Simulation summary

According to r2SCAN, Ag2MgF8 in P21/c (at 600 K) has a median speed (heat carriers along the best direction) of 1.5 km/s and a median lifetime (heat carriers along the best direction) of 2.3 ps.

At the r2SCAN+rVV10 level, In5As3S3 in Pmm2 (at 300 K) shows a median speed (heat carriers along the worst direction) of 1.4 km/s and a median lifetime (heat carriers along the worst direction) of 46 ps.

At the r2SCAN level, scandium(III) tellurite in P63/m (at 600 K) shows a median speed (heat carriers along the worst direction) of 1.1 km/s and a median lifetime (heat carriers along the worst direction) of 5.9 ps.

According to r2SCAN+rVV10, CsTbSiS4 in P212121 (at 600 K) has a median speed (heat carriers along the worst direction) of 1.1 km/s and a median lifetime (heat carriers along the worst direction) of 6.8 ps.

According to r2SCAN, holmium oxide chloride in P4/nmm (at 600 K) has a median speed (heat carriers along the worst direction) of 1.4 km/s and a median lifetime (heat carriers along the worst direction) of 1.4 ps.

According to r2SCAN+rVV10, AuSbSe in Cm (at 300 K) has a median speed (heat carriers along the worst direction) of 0.76 km/s and a median lifetime (heat carriers along the worst direction) of 14 ps.

At the r2SCAN level, NaNbO2 in P63/mmc (at 300 K) shows a median speed (heat carriers along the best direction) of 3.4 km/s and a median lifetime (heat carriers along the best direction) of 9.8 ps.

At the r2SCAN level, Nd3BeCrS7 in P63 (at 300 K) shows a median speed (heat carriers along the best direction) of 2.1 km/s and a median lifetime (heat carriers along the best direction) of 16 ps.

At the r2SCAN+U level, BaCr(AsO4)2 in C2/m (at 600 K) shows a median speed (heat carriers along the worst direction) of 1.8 km/s and a median lifetime (heat carriers along the worst direction) of 2.2 ps.

According to r2SCAN+U+rVV10, cesium trichlorocobaltate(II) in P63/mmc (at 300 K) has a median speed (heat carriers along the worst direction) of 1.3 km/s and a median lifetime (heat carriers along the worst direction) of 8.4 ps.

At the r2SCAN+U level, ScV2O6 in Cm (at 300 K) shows a median speed (heat carriers along the best direction) of 2.6 km/s and a median lifetime (heat carriers along the best direction) of 1.2 ps.

At the r2SCAN+rVV10 level, Cs2AgNbSe4 in Fddd (at 300 K) shows a median speed (heat carriers along the worst direction) of 0.74 km/s and a median lifetime (heat carriers along the worst direction) of 17 ps.

According to r2SCAN+rVV10, RbEuSiS4 in P212121 (at 300 K) has a median speed (heat carriers along the best direction) of 1.5 km/s and a median lifetime (heat carriers along the best direction) of 9.2 ps.

At the r2SCAN+U level, manganese(II) metasilicate in Pbcn (at 300 K) shows a median speed (heat carriers along the worst direction) of 1.5 km/s and a median lifetime (heat carriers along the worst direction) of 1.6 ps.

At the r2SCAN level, Dy2CuB8O16 in P21/c (at 600 K) shows a median speed (heat carriers along the best direction) of 2.4 km/s and a median lifetime (heat carriers along the best direction) of 0.88 ps.

At the r2SCAN level, PbSb2O6-type strontium metaantimonate (at 600 K) shows a median speed (heat carriers along the worst direction) of 1.7 km/s and a median lifetime (heat carriers along the worst direction) of 7.2 ps.

According to r2SCAN+rVV10, Mg2Al2Se4S in P-3m1 (at 300 K) has a median speed (heat carriers along the best direction) of 2.0 km/s and a median lifetime (heat carriers along the best direction) of 9.0 ps.

At the r2SCAN+rVV10 level, GaS2 in P-1 (at 600 K) shows a median speed (heat carriers along the worst direction) of 1.0 km/s and a median lifetime (heat carriers along the worst direction) of 10 ps.

At the r2SCAN+rVV10 level, stibnite diantimony trisulfide (at 300 K) shows a median speed (heat carriers along the worst direction) of 1.3 km/s and a median lifetime (heat carriers along the worst direction) of 29 ps.

According to r2SCAN, Rh2(SeO3)3 in P63/m (at 300 K) has a median speed (heat carriers along the worst direction) of 1.5 km/s and a median lifetime (heat carriers along the worst direction) of 42 ps.

At the r2SCAN+U level, RbCr(SO4)2 in P-3 (at 300 K) shows a median speed (heat carriers) of 2.8 km/s.

At the r2SCAN+rVV10 level, Ga2AlTe3 in C2/m (at 600 K) shows a median speed (heat carriers along the best direction) of 1.4 km/s and a median lifetime (heat carriers along the best direction) of 14 ps.

According to r2SCAN, BaB2C2 in I4/mcm (at 300 K) has a median speed (heat carriers along the worst direction) of 2.7 km/s and a median lifetime (heat carriers along the worst direction) of 46 ps.

According to r2SCAN+U+rVV10, chromic iodide in R-3 (at 600 K) has a median speed (heat carriers along the worst direction) of 1.0 km/s and a median lifetime (heat carriers along the worst direction) of 12 ps.